Simulation summary

We ran HISS on Zr2Fe2Al (C2/m) and found that its unit cell volume (Z = 2) is 158.9 Å³ and its volume per atom is 15.89 Å³.
We ran GGA-PBEsol on bcc elemental gallium (Im-3m) and found that its cell volume is 36.24 Å³ and its number of atoms in the cell is 2.
We ran r2SCAN meta-GGA on Ti3Nb2V2 (C2/m) and found that its unit cell volume (Z = 2) is 227.8 Å³.
When GaSc3O6 (R3) is calculated with DFT-LDA, the unit cell volume (hexagonal axes) is 324.1 Å³ and the number of atoms in the cell is 30.
When TaO2H (P4/mmm) is calculated with GGA-PBEsol, the unit cell volume is 56.54 Å³ and the number of atoms in the cell is 4.
When PtTe (P-3m1) is calculated with r2SCAN+rVV10, the conventional cell volume (Z = 2) is 103.1 Å³.
We ran HSE06 hybrid DFT on In5P2Sb3 (R3m) and found that its unit cell volume (hexagonal axes, 30 atoms) is 934.9 Å³.
When AgZn2GaO4 (Fmm2) is calculated with r2SCAN meta-GGA, the unit cell volume is 405.0 Å³ and the number of atoms in the cell is 32.
When WMoP2I2 (Pmc2_1) is calculated with r2SCAN+D3(BJ), the volume of the unit cell is 269.4 Å³ and the number of formula units Z is 2.
When BiTeF (P63mc) is calculated with GGA-PBEsol, the unit cell volume (Z = 2) is 160.5 Å³.
We ran OFR2 on NaRbAu2 (P4/mmm) and found that its cell volume is 104.4 Å³ and its number of formula units Z is 1.
We ran r2SCAN+rVV10 on CuAg2P (P6_3cm) and found that its unit cell volume (Z = 6) is 375.6 Å³ and its volume per atom is 15.65 Å³.
We ran HISS on Sn4GeSi3 (R3m) and found that its unit-cell volume (hexagonal axes) is 649.7 Å³, its number of atoms in the cell is 24 and its volume per atom is 27.07 Å³.
We ran r2SCAN meta-GGA on Sr4MnO6 (I4/mmm) and found that its volume of the conventional unit cell is 318.1 Å³ and its number of formula units Z is 2.
We ran GGA-PBE on NaLiAs2F12 (R-3m) and found that its cell volume (hexagonal axes) is 745.2 Å³ and its number of atoms in the cell is 48.
We ran GGA-PBEsol on Sn4Ge7C5 (Pm) and found that its cell volume V (16 atoms) is 288.2 Å³ and its volume per atom is 18.01 Å³.
We ran DFT-LDA on MgGeS3 (R-3) and found that its cell volume (hexagonal axes) is 550.1 Å³ and its number of atoms in the cell is 30.
We ran HSE06 hybrid DFT on Ga3Al3P2Sb4 (P3m1) and found that its cell volume V (12 atoms) is 312.8 Å³ and its volume per atom is 26.07 Å³.
When BaCaSn (Pnma) is calculated with r2SCAN+rVV10, the unit cell volume (Z = 4) is 450.1 Å³.
When BaSc2Te4O12 (P-1) is calculated with GGA-PBEsol, the conventional cell volume (Z = 1) is 313.5 Å³.
When TiGe (Cmmm) is calculated with r2SCAN meta-GGA, the unit-cell volume is 64.08 Å³ and the number of atoms in the cell is 4.
When GeSc2Te4 (R3m) is calculated with r2SCAN+rVV10+SOC, the unit-cell volume (hexagonal axes) is 621.1 Å³, the number of formula units Z is 3 and the volume per atom is 29.57 Å³.
When carbon dioxide (C2/c) is calculated with PET-OMAD-S+D3(BJ) (machine-learned potential), the cell volume V is 183.0 Å³ and the number of formula units Z is 8.
When V6WSi (Pm-3) is calculated with PET-OMat-S (machine-learned potential), the unit cell volume (Z = 1) is 109.4 Å³.
When Cs2ThF6 (Fm-3m) is calculated with r2SCAN+rVV10, the volume of the unit cell (36 atoms) is 815.8 Å³.
When TiTaC2 (P4/mmm) is calculated with GGA-PBEsol, the cell volume (4 atoms) is 41.84 Å³ and the volume per atom is 10.46 Å³.
When MnP-type vanadium monoarsenide is calculated with MACE-MPA-0 (machine-learned potential), the unit cell volume is 121.6 Å³ and the number of atoms in the cell is 8.
We ran rev-vdW-DF2 on 1T-chromium ditelluride and found that its conventional cell volume is 75.54 Å³ and its number of formula units Z is 1.
We ran DFT-LDA on Ag3Au3Sn2 (Pm) and found that its unit cell volume is 143.8 Å³, its number of formula units Z is 1 and its volume per atom is 17.98 Å³.
When 9R-ZnS (R3m) is calculated with r2SCAN meta-GGA, the volume of the unit cell (hexagonal axes) is 352.4 Å³ and the number of atoms in the cell is 18.
We ran MACE-MPA-0 (machine-learned potential) on Ti2NiP (P2_1/m) and found that its unit cell volume (8 atoms) is 110.4 Å³ and its volume per atom is 13.80 Å³.
When ScAl4N5 (I-4m2) is calculated with MS0, the unit-cell volume is 224.2 Å³ and the number of formula units Z is 2.